## Y2In on c-BN(110)
r²SCAN results
interfacial energy γ: 1.88 J/m2